Simulation summary

According to r2SCAN+rVV10, KLaHgSe3 [Cmcm, orthorhombic] has a unit-cell volume (Z = 4) of 719.5 Å³. At the r2SCAN meta-GGA level, La48Ni15N [Cm, monoclinic] shows a unit cell volume of 3889 Å³, a number of atoms in the cell of 128 and a volume per atom of 30.38 Å³. According to HSEsol, Ba2RuInO6 [Fm-3m, cubic] (remark: not the ground state) has a volume of the conventional unit cell of 534.2 Å³ and a number of formula units Z of 4. At the r2SCAN meta-GGA level, TaNbFe [Imma, orthorhombic] shows a cell volume V of 186.4 Å³ and a number of atoms in the cell of 12.